DFT results

r2SCAN meta-GGA predicts that Li2CaPbF8 (I-4) has an electrons per atom (filled shells, Pb 6s) of 0.8, a band centre from the valence band top (filled shells, Pb 6s) of -5.92 eV, an electrons per atom (filled shells, Pb 6p) of 0.7, a band centre from the valence band top (filled shells, Pb 6p) of -2.94 eV, an electrons per atom (filled shells, F 2p) of 5.7 and a band centre from the valence band top (filled shells, F 2p) of -1.22 eV.
r2SCAN meta-GGA predicts that tetragonal Rh$_{9}$Ir$_{2}$Pd (P4/mmm) has a volume of 13.9 Å³ per atom.
r2SCAN meta-GGA predicts that Hf2Ni2Cu (Immm) has a bulk modulus of 166 GPa.
r2SCAN meta-GGA predicts that monoclinic Li$_{2}$BiSbSe$_{4}$ (P2/m) has an electrons per atom (filled shells, Bi 6s) of 2.0, a band centre from the valence band top (filled shells, Bi 6s) of -10.40 eV, an electrons per atom (filled shells, Bi 6p) of 2.3, an electrons per atom (filled shells, Sb 5s) of 2.0, a band centre from the valence band top (filled shells, Sb 5s) of -8.18 eV and an electrons per atom (filled shells, Sb 5p) of 2.4.
r2SCAN meta-GGA predicts that tetragonal Li$_{2}$PtF$_{6}$ (lithium hexafluoroplatinate(IV)) (P4$_{2}$/mnm) has a mean electron mass of 2.50 electron masses.
r²SCAN shifted to the HSE06 gap gives rhombohedral Lu$_{3}$AlO$_{6}$ (R$\bar{3}$) a refractive index at 589 nm (across c) of 1.93 and a refractive index at 589 nm (along c) of 1.92.
HSE06 hybrid DFT predicts that $\mathrm{Al_{i}}$ migration in orthorhombic yttrium(III) fluoride (Pnma) (q = +1) has a migration barrier (along [0 1 0]) of 0.76 eV.
DFT (PBEsol) gives trigonal LiZrSe$_{2}$ (P$\bar{3}$m1) (ε_[0001] = -0.75%, uniaxial) a lowest optical phonon at the zone centre (negative if imaginary) of 146.5 cm⁻¹.
r2SCAN meta-GGA predicts that tetragonal Pt$_{2}$CoGa (I4/mmm) (remark: metallic, and in good metals electrons carry most of the heat) has a bulk over shear modulus of 2.62, a longitudinal sound speed of 4.56 km/s, a transverse sound speed of 2.30 km/s, a mean sound speed of 2.57 km/s, a Debye temperature of 318 K and a minimum lattice thermal conductivity of 0.88 W/(m K).
r²SCAN+rVV10 shifted to the HSE06 gap predicts that triclinic C$_{12}$H$_{12}$CuN$_{10}$O$_{6}$ (P$\bar{1}$) has an onset of direct absorption at 1 per μm of 4.40 eV, a calculated onset above band gap of 0.54 eV, an onset of direct absorption at 10 per μm of 4.44 eV, a direct absorption at 589 nm of 0.00 per μm and an efficiency of an ideal solar cell 0.5 μm thick by direct absorption of 0.0 %.
r²SCAN+rVV10 gives cubic CdS (100) grown on tetragonal InGaAs$_{2}$ (001) [zincblende (100)], lattice match 4 a shortest distance across of 2.56 Å.
r2SCAN meta-GGA predicts that monoclinic Ba$_{2}$Al$_{6}$SnTe$_{12}$ (C2) has a density of 4.68 g/cm³, an energy above competing phases of 17 meV/atom and a cohesive energy of 3.54 eV/atom.